{"formula": "monoclinic ZnSbF5", "sg": "P21/c, no. 14", "xc": "DFT (r2SCAN)", "electron density-of-states effective mass [m_0]": 0.83, "effective density of states for electrons at T = 300 K [per cm³]": 1.9e+19, "CB1–CB2 separation [eV]": 0.72, "hole effective mass [m_0]": 3.1, "DOS effective mass m*_DOS (holes) [m_0]": 4.0, "NV (300 K) [per cm³]": 2e+20}
{"formula": "monoclinic MnTaO4", "sg": "P2/c, no. 13", "xc": "r2SCAN+U", "electron density-of-states effective mass [m_0]": 1.7, "effective density of states for electrons at T = 300 K [per cm³]": 5.4e+19, "spacing of the two lowest conduction bands in the spin channel of the CBM [eV]": 0.20, "hole effective mass [m_0]": 1.2, "DOS effective mass m*_DOS (holes) [m_0]": 1.8, "NV (300 K) [per cm³]": 5.8e+19}
{"formula": "monoclinic Na2Mn2Si2O7", "sg": "P21/c, no. 14", "xc": "r2SCAN+U", "electron density-of-states effective mass [m_0]": 0.47, "effective density of states for electrons at T = 300 K [per cm³]": 8e+18, "spacing of the two lowest conduction bands in the spin channel of the CBM [eV]": 0.87, "DOS effective mass m*_DOS (holes) [m_0]": 18, "NV (300 K) [per cm³]": 1.8e+21, "valence-band separation Ev1 − Ev2 within the VBM spin channel [eV]": 0.16}